Simulation summary

Calculations on monoclinic In3GaP2As2 (C2, No. 5) with OFR2 (remark: doubtful: it includes the strain energy of another functional's geometry) yield a ΔE relative to the Amm2 configuration of 0.331 meV per atom.
With r2SCAN+U shifted to the HSE06 gap, we obtain for Ca2NiCoSi4O12 (C2) a threshold energy for direct absorption of 1 per micrometer of 5.24 eV, a calculated blueshift of the absorption onset from the bandgap of 0.38 eV, a threshold energy for direct absorption of 10 per micrometer of 6.98 eV, a linear absorption coefficient (direct transitions, 589 nm) of 0.00 per μm and a η_max of an ideal 0.5 μm thick solar cell (direct transitions only) of 0.0 %.
With DFT (r2SCAN), we obtain for InAlS3 (Cmc21) a Miller's delta of 0.052 pm/V.
With DFT (r2SCAN), we obtain for monoclinic Ag-Zn compound AgZn (Cm, No. 8) an Ag 4d partial density of states at the Fermi level per eV per Ag atom of 0.032 and a Zn 3d partial density of states at the Fermi level per eV per Zn atom of 0.004.
Calculations on orthorhombic Ba-Ag-Ga-Al compound Ba2Ag5GaAl4 (Amm2, No. 38) with DFT (r2SCAN) yield a bare Drude plasma energy of 2.81 eV, a minimum unscreened ħω_p over polarizations of 2.70 eV, a first (lowest) plasmon energy of 10.42 eV, a localised surface plasmon Q factor (−ε1/ε2) for 633 nm light of 0.10, a fraction of incident sunlight absorbed by an opaque specimen of 42 % and a VLT (10 nm film) of 22 %.
Calculations on cubic LiScNiSi (lithium scandium nickel silicide) (F-43m, No. 216) with hybrid DFT (HSE06) yield a calculated energy band gap of 0.95 eV.
Calculations on monoclinic C4H12N2NiO6S2 (P2_1/c, No. 14) with r2SCAN+rVV10 yield a main component Vzz of the EFG tensor at N of -6.23 ×10²¹ V/m², an electric field gradient asymmetry η at the nitrogen nucleus of 0.39, a magnitude of CQ(N) of 3.08 MHz, a highest N NQR frequency of 2.61 MHz, a main component Vzz of the EFG tensor at Ni of -10.5 ×10²¹ V/m² and an electric field gradient asymmetry η at the nickel nucleus of 0.07.
Calculations on glassy Si–B–O–N (30 at.% Si, 8.5 at.% B, 39.4 at.% O and 22.2 at.% N) with r2SCAN+rVV10 (remark: a learned potential made the glass) yield a harmonic cV at 500 K of 1.01 kJ/(kg K) and a harmonic cV at 600 K of 1.08 kJ/(kg K).
Calculations on triclinic C9H12O5 (P-1, No. 2) with r2SCAN+rVV10 yield an elastic constant C24 of 4.2 GPa, an elastic constant C25 of 1.7 GPa, an elastic constant C26 of 6.5 GPa, an elastic constant C34 of 0.1 GPa, an elastic constant C35 of -2.5 GPa and an elastic constant C36 of -1.9 GPa.
With DFT (r2SCAN), we obtain for tetragonal ordered Hf0.5Ti0.5Mn (P4/mmm, No. 123) a density of states at the Fermi level of 1.31 per eV per atom.
Calculations on orthorhombic Cu3NbSe2S2 (Cmm2, No. 35) with DFT (r2SCAN) yield a Fröhlich-model mass m* of valence-band holes of 0.78 m_e and an electron effective mass in the Fröhlich model of 1.2 m_e.
Calculations on Ra2PtCmO6 (Fm-3m) with DFT (r2SCAN) yield a total moment μ_tot of 6 μB per formula unit, a magnetization of 0.45 T and a spin polarisation P(EF) of 100 %.
Calculations on trigonal LiHgBiF6 (lithium mercury bismuth fluoride) (P3, No. 143) (+1% uniaxial strain along [0001]) with DFT (r2SCAN) yield a lowest zone-center optical phonon frequency (negative if imaginary) of 45.23 1/cm, an average high-frequency dielectric constant of 3.195, a mean long-wavelength refractive index of 1.788 and an optical anisotropy Δn (ne − no) of 0.039.
Calculations on monoclinic Fr3TlO2 (francium thallium oxide) (P2_1/m, No. 11) with r2SCAN+rVV10 yield a hull distance of 0.0 meV per atom, a mass density of 7.56 g/cm^3 and a ΔHf (incl. SOC) of -1.135 eV per atom.
With DFT (r2SCAN), we obtain for rhombohedral Ru-Pt compound RuPt (R-3m, No. 166) (remark: metallic, and in good metals electrons carry most of the heat) a K/G of 2.28, a P-wave velocity VP of 5.21 km s⁻¹, a transverse speed of sound of 2.74 km s⁻¹, a Debye velocity of 3.06 km s⁻¹, a Debye temp. of 375 K and a minimum lattice thermal conductivity of 1.0 W/mK.
With DFT (r2SCAN), we obtain for MgWSe4 (P2/c) a lowest zone-center optical phonon frequency (negative if imaginary) of 36.58 1/cm.